In2Al2PBi3 (P-4m2) was studied in r2SCAN meta-GGA, where its unit-cell volume equals 255.2 Å³, its number of formula units Z equals 1 and its volume per atom equals 31.90 Å³.
PbSbF9 (C2/c) was studied in optB86b-vdW, where its cell volume V (44 atoms) equals 636.2 Å³.
Within r2SCAN+U, Mn5CCl6 (F-43m) is found to have a cell volume (Z = 4) of 1235 Å³ and a volume per atom of 25.73 Å³.
ZnNiSb (F-43m) was studied in DFT (PBEsol), where its cell volume equals 200.6 Å³ and its number of formula units Z equals 4.
Within r2SCAN meta-GGA, Ba2Bi2O2Te3 (C2/m) is found to have a conventional cell volume (Z = 2) of 554.4 Å³.
BeHg4S3Te2 (R3m) was studied in HSE06 hybrid DFT, where its unit cell volume (hexagonal axes, 30 atoms) equals 808.9 Å³.
Within r2SCAN meta-GGA, ZrSi2N4 (R-3m) is found to have a volume of the conventional unit cell (hexagonal axes, Z = 3) of 236.9 Å³.
Within SevenNet-0 (machine-learned potential), FeRh2Pt (I-4m2) is found to have a volume of the unit cell (8 atoms) of 112.0 Å³.
Within r2SCAN+rVV10, Bi2CdO6 (P-31m) is found to have a unit-cell volume of 125.1 Å³ and a number of formula units Z of 1.
Within r2SCAN meta-GGA, TaMo (Pm-3m) is found to have a unit cell volume of 33.26 Å³, a number of atoms in the cell of 2 and a volume per atom of 16.63 Å³.
SrLaNI2 (Ima2) was studied in r2SCAN+rVV10, where its unit-cell volume equals 641.2 Å³ and its number of atoms in the cell equals 20.
Within optB86b-vdW, K2CuP (Cmcm) is found to have a volume of the unit cell of 408.2 Å³, a number of formula units Z of 4 and a volume per atom of 25.51 Å³.
V5Ge (Cmmm) was studied in MACE-MPA-0 (machine-learned potential), where its volume of the conventional unit cell (12 atoms) equals 160.0 Å³.
Ag3SbS4 (Pmn21) was studied in HSE06 hybrid DFT, where its unit-cell volume equals 394.2 Å³ and its number of formula units Z equals 2.
InAl2N3 (Cm) was studied in PET-MAD-S 1.6 (machine-learned potential), where its unit cell volume equals 287.3 Å³ and its number of atoms in the cell equals 24.
Within r2SCAN meta-GGA, BaFe2H6 (P6/mmm) is found to have a unit cell volume (9 atoms) of 92.79 Å³.
CO2 (Pnma) was studied in r2SCAN+D3(BJ) (remark: doubtful), where its cell volume equals 168.2 Å³ and its number of formula units Z equals 4.
Within r2SCAN meta-GGA, InNbO4 (F-43m) is found to have a cell volume V (24 atoms) of 706.0 Å³.
Within rMS-RPBEl, TiIrRhCu (F-43m) is found to have a unit-cell volume (16 atoms) of 219.1 Å³ and a volume per atom of 13.69 Å³.
Within PBE+U, GdFe6Si6 (P6/mmm) is found to have a unit cell volume of 165.8 Å³ and a number of atoms in the cell of 13.
BN (P63/mmc) was studied in r2SCAN meta-GGA, where its unit cell volume (4 atoms) equals 37.28 Å³.
LaPbAlNbO6 (F-43m) was studied in MACE-MPA-0 (machine-learned potential), where its conventional cell volume equals 497.5 Å³ and its number of atoms in the cell equals 40.
KSbSe2 (P4/mbm) was studied in r2SCAN meta-GGA, where its cell volume V equals 236.0 Å³ and its number of formula units Z equals 2.
K2O2 (Cmce) was studied in DFT (PBE), where its cell volume (Z = 4) equals 315.0 Å³.
Ti3N2S (P63/mmc) was studied in r2SCAN meta-GGA, where its unit cell volume equals 133.2 Å³ and its number of atoms in the cell equals 12.
LaZn3As3 (C2/m) was studied in r2SCAN meta-GGA, where its unit-cell volume equals 1250 Å³, its number of formula units Z equals 8 and its volume per atom equals 22.32 Å³.
Ni3Au (Pm-3m) was studied in DFT (PBEsol), where its volume of the conventional unit cell (Z = 1) equals 48.20 Å³ and its volume per atom equals 12.05 Å³.
Within r2SCAN meta-GGA, Ba2Cr5S10 (P-1) is found to have a cell volume (Z = 2) of 687.5 Å³.
Sr2Ta2O7 (Fd-3m) was studied in MACE-MPA-0+D3(BJ) (machine-learned potential), where its unit cell volume (Z = 8) equals 1225 Å³ and its volume per atom equals 13.93 Å³.
Within DFT (PBEsol), Sr4Sb2O (I4mm) is found to have a unit cell volume (14 atoms) of 418.3 Å³ and a volume per atom of 29.88 Å³.
Within PET-MAD-S 1.6 (machine-learned potential), HfC (P63/mmc) is found to have a cell volume of 59.68 Å³ and a number of atoms in the cell of 4.
Ru3Ir (Pmm2) was studied in DFT-LDA, where its unit-cell volume (4 atoms) equals 53.17 Å³.